Computed values

* In2P2S2TeSe5 (space group P1): DFT (LDA) (remark: doubtful: it includes the strain energy of another functional's geometry) excess enthalpy over a mechanical mixture of P1 InPSSe₃ and P1 InPSTe₃ 7.251 meV/atom